DFT results

Task: estimate the PBE result for Pb2Rb2S3 (C2/c, no. 15).
Answer: theoretical E_gap 2.00 eV

Task: estimate the PW91+SOC result for TaC2 (P6/mmm).
Answer: N(E) within ~0.2 eV of E_F 0.458 states/eV per atom and average Fermi velocity 7.449 10⁵ m/s